Calculated properties

Conduction electrons in Cu₂BeSnSe₄ (I-4) was studied in HSE06+SOC, where its highest power factor over relaxation time (300 K) equals 4.9 ×10¹⁰ W/(m K² s), its highest power factor over relaxation time (600 K) equals 15 ×10¹⁰ W/(m K² s) and its highest power factor over relaxation time (900 K) equals 26 ×10¹⁰ W/(m K² s).
P6/mmm HfB2(11-20) on Pnma SrIn2O4(100) was studied in r2SCAN+rVV10, where its shortest distance across equals 1.44 Å and its interface dipole equals 0.51 eV.
ZrSnO₄ (C2/c) was studied in r²SCAN, where its mean Bader charge (Zr) equals 2.72 e, its mean Bader charge (Sn) equals 2.58 e and its mean Bader charge (O) equals -1.32 e.
Within r2SCAN+rVV10, PtTe₂F (C2/m) (for T = 600 K) is found to have a frequency below which heat is carried in 100 nm grains (50%) of 52 cm-1 and a frequency below which heat is carried in 100 nm grains (90%) of 88 cm-1.
Within r²SCAN, ZnMoO₄ (C2/m) is found to have an electron Frohlich coupling of 5.05, an electron polaron binding of 290 meV and a mean longitudinal polar phonon of 54 meV.
Zn₃AsICl₂ (Pm) was studied in r2SCAN+rVV10 shifted to the HSE06 gap, where its calculated onset above band gap equals 0.34 eV, its onset of direct absorption at 10 per μm equals 3.73 eV, its direct absorption at 589 nm equals 0.00 per μm and its efficiency of an ideal solar cell 0.5 μm thick by direct absorption equals 10.5 %.
SrAlRuO₆ (P312) was studied in HSE, where its calculated least direct gap equals 1.36 eV.
Within r²SCAN, Hf₃Ni₄Bi₂Sb₂ (I-42m) (for T = 600 K) is found to have a lattice thermal conductivity (a) of 3.8 W/(m K), a lattice thermal conductivity (b) of 3.8 W/(m K) and a lattice thermal conductivity (c) of 3.8 W/(m K).
Within r2SCAN+SOC, Zr2Co2Zn (P4/mbm) is found to have an orbital moments (spins along c, Zr) of -0.004 μB, an orbital moments (spins along c, Co) of 0.049 μB and an orbital moments (spins along [1 −1 0], Co) of 0.055 μB.
Within r²SCAN, AgSi2As3 (Imm2) is found to have a density of 4.84 g/cm³, an energy above competing phases of 74 meV/atom, a cohesive energy of 3.49 eV/atom and a states at Fermi level of 0.06 per eV per atom.
Within HSE, the silicon-silicon pair (Si_Y–Si_Y) in bixbyite Y₂O₃ (remark: the host may rearrange around Si_Y–Si_Y(0)) is found to have a net spin moment (charge 0) of 0 μB.
wurtzite HgS was studied in r2SCAN+rVV10, where its density equals 7.54 g/cm³, its energy above competing phases equals 44 meV/atom, its cohesive energy equals 2.11 eV/atom and its states at Fermi level equals 0.00 per eV per atom. In experiments on HgS (alpha, P3121), the density is 8.1 g/cm³ (298 K). In experiments on HgS (phase not stated), the cohesive energy is 398.3 kJ/mol (enthalpy of atomisation at 298 K).
wurtzite-stannite Cu₂ZnSiSe₄ was studied in phonons at Γ and the response to a field (r2SCAN), where its static permittivity, as AMSET was given it equals 10.1 and its polar phonon's effective energy equals 28 meV.
TiTaWAl (P4mm) was studied in r²SCAN, where its bulk modulus equals 177 GPa.
YCu3P (I4mm) was studied in HSE, where its formation energy equals -0.59 eV per atom.
Within HSE, Mo substituting for Ca in Ca4Al6O13 (I-43m) (1 in 8) is found to have a calculated widest gap near the Fermi level of 2.452 eV, a calculated gap between filled and empty levels of 1.369 eV, a net spin moment of the cell of 2 μB and a largest spin moment on one atom of 1.366 μB.